First-principles data

Te2Se (space group P63mc), (11-20) surface, ending in Te2Se over Te2Se, from the bulk band edges
functional: DFT-HSE06
surface electron affinity: 4.6 eV

orthorhombic Ba5N6Si2(021) surface (space group #19), outermost layer 2 Ba, subsurface Ba, N, N and 2 Ba, from the bulk band edges
functional: DFT-HSE06
surface electron affinity: -0.1 eV

YMgScSe4 (space group Imma), (011) surface, ending in half a plane of Y over Mg, from the bulk band edges
functional: DFT-HSE06
surface electron affinity: 3.3 eV

monoclinic AuIn5Te8(100) surface (space group #5), outermost layer InTe2, subsurface Te, from the bulk band edges
functional: DFT-HSE06
surface electron affinity: 4.2 eV

BaLa2Cr2TiO9 (space group Cmmm), (111) surface, ending in O (out of LaCrO) over half a plane of O, BaTi (out of BaTiO) and 2 O, from the bulk band edges
functional: r2SCAN+U
surface electron affinity: 2.2 eV

high-temperature La2O6W(100) surface, outermost layer 2 O, subsurface La2WO2, from the bulk band edges
functional: DFT-HSE06
surface electron affinity: 3.9 eV

tetragonal SZr(101) surface (space group #109), outermost layer S, subsurface Zr, from the bulk band edges
functional: DFT-r2SCAN
surface electron affinity: 3.9 eV

A-type Y2O3 (space group P-3m1), (10-11) surface, 22.1 Å film
functional: DFT-HSE06
surface electron affinity: 1.1 eV
experiment: Y2O3 (Ia-3): surface electron affinity 1.84 eV